DFT results

r2SCAN gives the (001) surface plane of Pr2Mn3Sb4S12 (P-1) (terminated by Sb (out of SbS) over S, S, S, Sb, Pr, S, S, Mn, S, S, Pr, Sb, S, S, S, Mn, SbS and SbS and, on the other side, terminated by Mn over S (out of SbS) and SbS) an average surface energy of 0.38 J/m2, an energy separation of unfilled surface states below the conduction-band bottom of 0.79 eV and a mean direction-averaged surface stress (tensile positive) of 0.0 N/m.
r2SCAN gives the (001) surface of BiFeOTe2 (P1) (ending in Te over Bi and, on the other side, ending in Te over Fe) an average surface energy of 0.093 J/m2 and a mean direction-averaged surface stress (tensile positive) of 0.5 N/m.
r2SCAN predicts that the (321) surface plane of Zr9Pt11 (I4/m) (terminated by Pt over Zr2Pt2 and, on the other side, terminated by Pt over Pt and Zr2Pt2) has an average surface energy of 1.58 J/m2 and a mean direction-averaged surface stress (tensile positive) of 0.9 N/m.
r²SCAN+rVV10 predicts that the (10-11) surface of MgMnIn4Se8 (R3m) (ending in In over Mg and, on the other side, ending in In over 4 Se) has an average surface energy of 0.61 J/m2 and a mean direction-averaged surface stress (tensile positive) of 0.6 N/m.
r2SCAN gives the (10-10) surface plane of magnesium orthosilicate (P-3m1) (terminated by a half-occupied layer of Mg over 2 O) an average surface energy of 1.62 J/m2, an energy of occupied surface states above the valence band maximum of 0.29 eV, an energy separation of unfilled surface states below the conduction-band bottom of 3.07 eV and a mean direction-averaged surface stress (tensile positive) of -1.9 N/m.
r2SCAN predicts that the (11-1) surface plane of CuGaSeS (Cc) (terminated by Cu over S and, on the other side, terminated by Se over Ga, Se and Ga) has an average surface energy of 0.49 J/m2 and a mean direction-averaged surface stress (tensile positive) of 0.0 N/m.
r2SCAN predicts that the (010) surface of AgAu3Zn2 (Cmmm) (ending in Zn over Au and, on the other side, ending in AgAu over Zn) has an average surface energy of 0.93 J/m2 and a mean direction-averaged surface stress (tensile positive) of 2.4 N/m.